{"formula": "La₂OSeF₂", "sg": "P6₃/m, #176", "xc": "r2SCAN meta-GGA", "EFG Vzz (O) [×10²¹ V/m²]": 0.86, "electric field gradient asymmetry η at the oxygen nucleus": 0.31, "O NQCC (absolute value) [MHz]": 0.531, "highest O NQR frequency [MHz]": 0.156, "EFG Vzz (Se) [×10²¹ V/m²]": -3.97, "electric field gradient asymmetry η at the selenium nucleus": 0.91}
{"formula": "Ba₂In₂Bi₂P", "sg": "C2/m, #12", "xc": "r2SCAN+rVV10", "EFG Vzz (P) [×10²¹ V/m²]": 8.34, "electric field gradient asymmetry η at the phosphorus nucleus": 0.05}
{"formula": "MnSbO", "sg": "P4/nmm", "xc": "r2SCAN+rVV10", "EFG Vzz (Mn) [×10²¹ V/m²]": 6.28, "electric field gradient asymmetry η at the manganese nucleus": 0.00, "Mn NQCC (absolute value) [MHz]": 50.1, "highest Mn NQR frequency [MHz]": 15.0, "EFG Vzz (Sb) [×10²¹ V/m²]": -27.1, "electric field gradient asymmetry η at the antimony nucleus": 0.06}
{"formula": "Ta3PdAu", "sg": "I4mm", "xc": "r2SCAN meta-GGA", "EFG Vzz (Pd) [×10²¹ V/m²]": -6.34, "electric field gradient asymmetry η at the palladium nucleus": 0.00, "Pd NQCC (absolute value) [MHz]": 101, "highest Pd NQR frequency [MHz]": 30.3}
{"formula": "Cs₃Bi₂PuTe₆", "sg": "C2/m, #12", "xc": "r2SCAN+rVV10", "EFG Vzz (Bi) [×10²¹ V/m²]": -3.62, "electric field gradient asymmetry η at the bismuth nucleus": 0.37, "Bi NQCC (absolute value) [MHz]": 37.0, "highest Bi NQR frequency [MHz]": 6.09}
{"formula": "CsAlSi3O8", "sg": "P-1", "xc": "r2SCAN meta-GGA", "EFG Vzz (Cs) [×10²¹ V/m²]": 8.21, "electric field gradient asymmetry η at the cesium nucleus": 0.99, "Cs NQCC (absolute value) [MHz]": 0.681, "highest Cs NQR frequency [MHz]": 0.131, "EFG Vzz (Al) [×10²¹ V/m²]": 0.91, "electric field gradient asymmetry η at the aluminum nucleus": 0.79}
{"formula": "Ti4Mn3Ga", "sg": "P4/mmm", "xc": "r2SCAN meta-GGA", "EFG Vzz (Ga) [×10²¹ V/m²]": -2.52, "electric field gradient asymmetry η at the gallium nucleus": 0.00, "Ga NQCC (absolute value) [MHz]": 10.4, "highest Ga NQR frequency [MHz]": 5.21}
{"formula": "V₃W₃Al₂", "sg": "R32, #155", "xc": "r2SCAN meta-GGA", "EFG Vzz (V) [×10²¹ V/m²]": -0.74, "electric field gradient asymmetry η at the vanadium nucleus": 0.28, "V NQCC (absolute value) [MHz]": 0.934, "highest V NQR frequency [MHz]": 0.198, "EFG Vzz (W) [×10²¹ V/m²]": 26.8, "electric field gradient asymmetry η at the tungsten nucleus": 0.23}
{"formula": "Mn₂CuAu₉", "sg": "P4/mmm, #123", "xc": "r2SCAN meta-GGA", "EFG Vzz (Mn) [×10²¹ V/m²]": 0.08, "Mn NQCC (absolute value) [MHz]": 0.624, "highest Mn NQR frequency [MHz]": 0.186}
{"formula": "CuAuZn₂", "sg": "Pmmn, #59", "xc": "r2SCAN meta-GGA", "EFG Vzz (Cu) [×10²¹ V/m²]": -1.51, "electric field gradient asymmetry η at the copper nucleus": 0.74, "Cu NQCC (absolute value) [MHz]": 8.03, "highest Cu NQR frequency [MHz]": 4.37, "EFG Vzz (Zn) [×10²¹ V/m²]": 0.38, "electric field gradient asymmetry η at the zinc nucleus": 0.35}
{"formula": "FeB-type hafnium monosilicide", "xc": "r2SCAN meta-GGA", "EFG Vzz (Hf) [×10²¹ V/m²]": -4.15, "electric field gradient asymmetry η at the hafnium nucleus": 0.42, "Hf NQCC (absolute value) [MHz]": 338, "highest Hf NQR frequency [MHz]": 71.1, "EFG Vzz (Si) [×10²¹ V/m²]": -1.78, "electric field gradient asymmetry η at the silicon nucleus": 0.22}
{"formula": "columbite-type nickel(II) metavanadate", "xc": "r2SCAN+U", "EFG Vzz (Ni) [×10²¹ V/m²]": -1.04, "electric field gradient asymmetry η at the nickel nucleus": 0.15, "Ni NQCC (absolute value) [MHz]": 4.09, "highest Ni NQR frequency [MHz]": 2.05, "EFG Vzz (V) [×10²¹ V/m²]": 4.43, "electric field gradient asymmetry η at the vanadium nucleus": 0.26}
{"formula": "Rb₂NaHoF₆", "sg": "Fm3̄m, #225", "xc": "r2SCAN meta-GGA", "EFG Vzz (Rb) [×10²¹ V/m²]": 0.00, "EFG Vzz (Na) [×10²¹ V/m²]": 0.00, "EFG Vzz (Ho) [×10²¹ V/m²]": 0.00}
{"formula": "Sr₃InP", "sg": "C2/m, #12", "xc": "r2SCAN+rVV10", "EFG Vzz (In) [×10²¹ V/m²]": -6.90, "electric field gradient asymmetry η at the indium nucleus": 0.01, "In NQCC (absolute value) [MHz]": 129, "highest In NQR frequency [MHz]": 21.5, "EFG Vzz (P) [×10²¹ V/m²]": -0.74, "electric field gradient asymmetry η at the phosphorus nucleus": 0.01}
{"formula": "Hf₄C₂BiS", "sg": "P6̄m2, #187", "xc": "r2SCAN meta-GGA", "EFG Vzz (C) [×10²¹ V/m²]": 0.27, "electric field gradient asymmetry η at the carbon nucleus": 0.00, "EFG Vzz (Bi) [×10²¹ V/m²]": -41.7, "electric field gradient asymmetry η at the bismuth nucleus": 0.00, "Bi NQCC (absolute value) [MHz]": 426, "highest Bi NQR frequency [MHz]": 71.0}
{"formula": "rubidium tribromoplumbate", "sg": "Pnma, #62", "xc": "r2SCAN+rVV10", "EFG Vzz (Rb) [×10²¹ V/m²]": -0.84, "electric field gradient asymmetry η at the rubidium nucleus": 0.90, "Rb NQCC (absolute value) [MHz]": 2.72, "highest Rb NQR frequency [MHz]": 1.53, "EFG Vzz (Pb) [×10²¹ V/m²]": -10.9, "electric field gradient asymmetry η at the lead nucleus": 0.82}
{"formula": "Lu₂FeTiO₆", "sg": "P1̄, #2", "xc": "r2SCAN+U", "EFG Vzz (Ti) [×10²¹ V/m²]": -1.89, "electric field gradient asymmetry η at the titanium nucleus": 0.60, "Ti NQCC (absolute value) [MHz]": 11.3, "highest Ti NQR frequency [MHz]": 2.32}
{"formula": "Rb2PaU2Se6", "sg": "C2/m", "xc": "r2SCAN+rVV10", "EFG Vzz (Rb) [×10²¹ V/m²]": -4.06, "electric field gradient asymmetry η at the rubidium nucleus": 0.07, "Rb NQCC (absolute value) [MHz]": 13.1, "highest Rb NQR frequency [MHz]": 6.56}
{"formula": "Ba2MgRuO6", "sg": "Fm-3m", "xc": "r2SCAN meta-GGA", "EFG Vzz (Ba) [×10²¹ V/m²]": 0.00, "EFG Vzz (Mg) [×10²¹ V/m²]": 0.00, "EFG Vzz (Ru) [×10²¹ V/m²]": 0.00, "EFG Vzz (O) [×10²¹ V/m²]": 5.53, "electric field gradient asymmetry η at the oxygen nucleus": 0.00, "O NQCC (absolute value) [MHz]": 3.43}
{"formula": "Sr₂YCu₂NiO₇", "sg": "Ima2, #46", "xc": "r2SCAN+U", "EFG Vzz (Sr) [×10²¹ V/m²]": -3.59, "electric field gradient asymmetry η at the strontium nucleus": 0.48, "Sr NQCC (absolute value) [MHz]": 26.4, "highest Sr NQR frequency [MHz]": 4.32, "EFG Vzz (Y) [×10²¹ V/m²]": -2.89, "electric field gradient asymmetry η at the yttrium nucleus": 0.03}
{"formula": "C₁₆H₁₅NO₃S", "sg": "P1̄, #2", "xc": "r2SCAN+rVV10", "EFG Vzz (N) [×10²¹ V/m²]": -8.54, "electric field gradient asymmetry η at the nitrogen nucleus": 0.21, "N NQCC (absolute value) [MHz]": 4.22, "highest N NQR frequency [MHz]": 3.38, "EFG Vzz (S) [×10²¹ V/m²]": 6.10, "electric field gradient asymmetry η at the sulfur nucleus": 0.22}
{"formula": "TiMoSb₄", "sg": "Cm, #8", "xc": "r2SCAN meta-GGA", "EFG Vzz (Ti) [×10²¹ V/m²]": -2.72, "electric field gradient asymmetry η at the titanium nucleus": 0.15, "Ti NQCC (absolute value) [MHz]": 16.3, "highest Ti NQR frequency [MHz]": 3.48, "EFG Vzz (Mo) [×10²¹ V/m²]": -7.07, "electric field gradient asymmetry η at the molybdenum nucleus": 0.78}
{"formula": "La₃Zn₃In₂", "sg": "Cmcm, #63", "xc": "r2SCAN meta-GGA", "EFG Vzz (In) [×10²¹ V/m²]": 4.35, "electric field gradient asymmetry η at the indium nucleus": 0.44, "In NQCC (absolute value) [MHz]": 81.2, "highest In NQR frequency [MHz]": 13.3}
{"formula": "Na₃Mn₂US₆", "sg": "C2/m, #12", "xc": "r2SCAN meta-GGA", "EFG Vzz (Mn) [×10²¹ V/m²]": 0.78, "electric field gradient asymmetry η at the manganese nucleus": 0.01, "Mn NQCC (absolute value) [MHz]": 6.20, "highest Mn NQR frequency [MHz]": 1.86}
{"formula": "ScTi₂Zn₂", "sg": "C2/m, #12", "xc": "r2SCAN meta-GGA", "EFG Vzz (Sc) [×10²¹ V/m²]": -2.17, "electric field gradient asymmetry η at the scandium nucleus": 0.32, "Sc NQCC (absolute value) [MHz]": 11.6, "highest Sc NQR frequency [MHz]": 2.45}
{"formula": "Tl₂Sr₃I₈", "sg": "C2/m, #12", "xc": "r2SCAN+rVV10", "EFG Vzz (Tl) [×10²¹ V/m²]": -5.32, "electric field gradient asymmetry η at the thallium nucleus": 0.53}
{"formula": "TaNb5", "sg": "Cmmm", "xc": "r2SCAN meta-GGA", "EFG Vzz (Ta) [×10²¹ V/m²]": -0.53, "electric field gradient asymmetry η at the tantalum nucleus": 0.84, "Ta NQCC (absolute value) [MHz]": 40.8, "highest Ta NQR frequency [MHz]": 8.09}
{"formula": "Na₃U₂TiS₆", "sg": "C2/m, #12", "xc": "r2SCAN meta-GGA", "EFG Vzz (Ti) [×10²¹ V/m²]": -3.28, "electric field gradient asymmetry η at the titanium nucleus": 0.04, "Ti NQCC (absolute value) [MHz]": 19.6, "highest Ti NQR frequency [MHz]": 4.20}
{"formula": "Mg₅Pd₆Zn", "sg": "Immm, #71", "xc": "r2SCAN meta-GGA", "EFG Vzz (Zn) [×10²¹ V/m²]": -0.49, "electric field gradient asymmetry η at the zinc nucleus": 0.51, "Zn NQCC (absolute value) [MHz]": 1.43, "highest Zn NQR frequency [MHz]": 0.411}
{"formula": "Cs₂Hg₂PdCl₈", "sg": "C2/m, #12", "xc": "r2SCAN+rVV10", "EFG Vzz (Cs) [×10²¹ V/m²]": -6.25, "electric field gradient asymmetry η at the cesium nucleus": 0.56, "Cs NQCC (absolute value) [MHz]": 0.519, "highest Cs NQR frequency [MHz]": 0.107}
{"formula": "Ag₂CuIn", "sg": "I4̄m2, #119", "xc": "r2SCAN meta-GGA", "EFG Vzz (Cu) [×10²¹ V/m²]": 1.20, "electric field gradient asymmetry η at the copper nucleus": 0.00, "Cu NQCC (absolute value) [MHz]": 6.40, "highest Cu NQR frequency [MHz]": 3.20}
{"formula": "Y₂InAs", "sg": "Cmcm, #63", "xc": "r2SCAN+rVV10", "EFG Vzz (In) [×10²¹ V/m²]": -5.11, "electric field gradient asymmetry η at the indium nucleus": 0.47, "In NQCC (absolute value) [MHz]": 95.5, "highest In NQR frequency [MHz]": 15.6, "EFG Vzz (As) [×10²¹ V/m²]": -6.33, "electric field gradient asymmetry η at the arsenic nucleus": 0.02}